First-principles data

According to DFT-r2SCAN, Fe4Pd5Cu (P4/mmm) has an ε′(633 nm) of -6.5 and an imaginary dielectric function ε2(633 nm) of 23.